DFT results

compound; space group; method; result
RuIr₃Ni₂Si₃; P3m1; GGA-PBEsol; "conventional cell volume 126.6 Å³; number of atoms in the cell 9"
ScNbS₄; P2/m; PBE+D3(BJ); conventional cell volume (6 atoms) 118.9 Å³
tantalum pentoxide; Cmmm; MACE-MPA-0+D3(BJ) (machine-learned potential); "conventional cell volume 196.7 Å³; number of atoms in the cell 14; volume per atom 14.05 Å³"
Ta₃CoPt₂Al₃; P-62c; GGA-PBE; "conventional cell volume 283.0 Å³; number of formula units Z 2"
AlPt; P4/mmm; r²SCAN; "conventional cell volume 28.83 Å³; number of formula units Z 1"
ordered Cd₀.₅Zn₀.₅SiP₂; I-4; r2SCAN+SOC; "conventional cell volume 321.0 Å³; number of atoms in the cell 16"
zirconium germanate; Pmn2₁; MACE-MPA-0 (machine-learned potential); "conventional cell volume (12 atoms) 225.0 Å³; volume per atom 18.75 Å³"
SrInGe; C2/m; r²SCAN; conventional cell volume (Z = 4) 326.0 Å³